First-principles data

[DFT-r2SCAN] CuZnSc2GaO6 in P2/m: conventional cell volume = 260.7 Å³, number of atoms in the cell = 22, volume per atom = 11.85 Å³
[PET-MAD-S 1.6 (machine-learned potential)] TaAu4Ag in P4/mmm: conventional cell volume (6 atoms) = 105.6 Å³
[PET-MAD-S 1.6 (machine-learned potential)] SnSi5C4Ge2 in P3m1: conventional cell volume = 172.4 Å³, number of formula units Z = 1
[DFT-r2SCAN] BaSrO2 in R-3m: conventional cell volume (hexagonal axes) = 229.9 Å³, number of formula units Z = 3
[DFT-PBEsol] Ti2FePtCo2Al2 in P-4m2: conventional cell volume (Z = 1) = 101.4 Å³
[DFT-r2SCAN] Sr3As2 in P-3m1 (remark: doubtful: it relaxed to a cell whose proportions differ from the given one's by over 8%): conventional cell volume (Z = 1) = 168.0 Å³
[SevenNet-0 (machine-learned potential)] Sn3Si2GeS12 in P1: conventional cell volume (18 atoms) = 463.6 Å³
[r2SCAN+rVV10] C14H8AgN5 in C2/c: conventional cell volume = 1186 Å³, number of atoms in the cell = 112
[PET-MAD-S 1.6 (machine-learned potential)] SrCa2Ga2 in I4/mmm: conventional cell volume = 309.1 Å³, number of formula units Z = 2, volume per atom = 30.91 Å³
[r2SCAN+D4] ordered Cd0.5Zn0.5S0.75Se0.25 in R3m: conventional cell volume (hexagonal axes) = 550.9 Å³, number of atoms in the cell = 24
[rigid-ion Morse (force field)] SrMgO2 in Pnma: conventional cell volume = 225.0 Å³, number of formula units Z = 4
[r2SCAN+rVV10] Li2MgAs2 in Cmc2_1: conventional cell volume (Z = 4) = 385.0 Å³
[PET-OMAD-S (machine-learned potential)] YAgS2 in C2/m: conventional cell volume = 358.1 Å³, number of formula units Z = 4, volume per atom = 22.38 Å³
[DFT-r2SCAN] Sr3Zr3In2C2 in P-4m2: conventional cell volume = 238.8 Å³, number of formula units Z = 1
[DFT-r2SCAN] AsTe in Fm-3m: conventional cell volume = 205.3 Å³, number of formula units Z = 4, volume per atom = 25.66 Å³
[r2SCAN+U] Cu4MnTe4 in C2/m: conventional cell volume = 410.2 Å³, number of atoms in the cell = 18, volume per atom = 22.79 Å³